DFT results

Crystal; Theory; Remark; Result
L11 NiCu; GGA-PBEsol; doubtful; "density of states within about 0.2 eV of the Fermi level 0.858 states/eV per atom; Drude plasma energy (along c) 4.554 eV"
CsCl-type YZn; GGA-PBEsol; -; "density of states within about 0.2 eV of the Fermi level 1.160 states/eV per atom; mean Fermi velocity 2.868 10⁵ m/s; Drude plasma energy (mean over directions) 4.146 eV; resistivity times mean free path, ρλ (mean over directions) 10.07 10⁻¹⁶ Ω m²"